DFT results

compound  symmetry  method  exfoliation energy (E_exf) [meV/Å^2]
TiNbS6  Pm, no. 6  rev-vdW-DF2  23.8